DFT results

1. Zr3O3N2 in Cmcm, no. 63: r2SCAN mean static permittivity 18.6, mean polar phonon 87 meV, mean phonon 47 meV
2. Mo4V5Ti2 in C2/m, no. 12: r2SCAN plasma frequency 5.08 eV, rms Fermi velocity 3.54 ×10⁵ m/s, resistivity times mean free path 7.22 ×10⁻¹⁶ Ω m², lowest plasma frequency 4.15 eV, highest plasma frequency 6.15 eV, resistivity times mean free path along best axis 4.91 ×10⁻¹⁶ Ω m²